First-principles data

| Compound | Symmetry | System | Functional | Isomer shift δ at the Gd site referred to a source embedded in SmPd3 [mm/s] | Electric quadrupole interaction parameter eQV_zz for gadolinium [mm/s] | V_zz(Gd) [×10²¹ V/m²] | η of the EFG at Gd |
|---|---|---|---|---|---|---|---|
| Gd2O2Te (gadolinium oxytelluride) | I4/mmm, no. 139 | Gd-155 Mossbauer data | DFT (r2SCAN) | 0.52 | 6.41 | 14.6 | 0.00 |
| Cs2KGdF6 (cesium potassium gadolinium fluoride) | I4/m, no. 87 | Gd-155 Mossbauer data | DFT (r2SCAN) | 0.54 | 0.27 | 0.61 | 0.00 |